With HSE06, we obtain for Ni1 Pt2 Sc1 (P4/mmm) an elastic modulus C13 of 135.4 GPa, an elastic modulus C33 of 273.9 GPa, an elastic modulus C44 of 97.71 GPa, a maximum local spin moment of 0.893 μ_B, a Poisson's ratio (Voigt–Reuss–Hill average) of 0.279 and a longitudinal wave velocity of the polycrystalline aggregate of 4.750 km s⁻¹.
With r2SCAN, we obtain for Ag3 Ti5 (P4/mmm) an elastic modulus C13 of 104.5 GPa, an elastic modulus C33 of 153.7 GPa, an elastic modulus C44 of 75.42 GPa, a Poisson's ratio (Voigt–Reuss–Hill average) of 0.317, a longitudinal wave velocity of the polycrystalline aggregate of 5.181 km s⁻¹ and a transverse wave speed cT in a polycrystalline solid of 2.684 km s⁻¹.
With r2SCAN, we obtain for Cr1 Cu1 Ta2 (P4/mmm) an elastic modulus C13 of 165.1 GPa, an elastic modulus C33 of 280.2 GPa, an elastic modulus C44 of 37.31 GPa, a Poisson's ratio (Voigt–Reuss–Hill average) of 0.389, a longitudinal wave velocity of the polycrystalline aggregate of 4.580 km s⁻¹ and a transverse wave speed cT in a polycrystalline solid of 1.952 km s⁻¹.
Calculations on Ag2InBSe4 (I-4) with PBEsol yield an elastic modulus C13 of 57.47 GPa, an elastic modulus C33 of 79.10 GPa, an elastic modulus C44 of 15.34 GPa, a Poisson's ratio (Voigt–Reuss–Hill average) of 0.388, a longitudinal wave velocity of the polycrystalline aggregate of 3.819 km s⁻¹ and a transverse wave speed cT in a polycrystalline solid of 1.633 km s⁻¹.
With PBEsol, we obtain for Hf1 K1 Te2 (R3m) an elastic modulus C13 of 26.89 GPa, an elastic modulus C33 of 65.30 GPa, an elastic modulus C44 of 23.85 GPa, a Poisson's ratio (Voigt–Reuss–Hill average) of 0.266, a longitudinal wave velocity of the polycrystalline aggregate of 3.182 km s⁻¹ and a transverse wave speed cT in a polycrystalline solid of 1.797 km s⁻¹.
With PBEsol, we obtain for Ba1 La2 O6 Zr1 (R3) an elastic modulus C13 of 67.13 GPa, an elastic modulus C33 of 108.3 GPa, an elastic modulus C44 of 34.45 GPa, a Poisson's ratio (Voigt–Reuss–Hill average) of 0.339, a longitudinal wave velocity of the polycrystalline aggregate of 5.090 km s⁻¹ and a transverse wave speed cT in a polycrystalline solid of 2.511 km s⁻¹.
With r2SCAN, we obtain for Co3 Fe5 Ni1 Pd1 (P4mm) (remark: doubtful: it relaxed to a cell whose proportions differ from the given one's by over 8%) an elastic modulus C13 of 177.5 GPa, an elastic modulus C33 of 214.4 GPa, an elastic modulus C44 of 125.1 GPa, a maximum local spin moment of 3.235 μ_B, a Poisson's ratio (Voigt–Reuss–Hill average) of 0.345 and a longitudinal wave velocity of the polycrystalline aggregate of 5.634 km s⁻¹.
Calculations on hexagonal Laves phase Mn₂Co₃Ge (P6₃/mmc) with r2SCAN yield an elastic modulus C13 of 83.95 GPa, an elastic modulus C33 of 277.7 GPa, an elastic modulus C44 of 34.64 GPa, a maximum local spin moment of 3.900 μ_B, a Poisson's ratio (Voigt–Reuss–Hill average) of 0.318 and a longitudinal wave velocity of the polycrystalline aggregate of 5.390 km s⁻¹.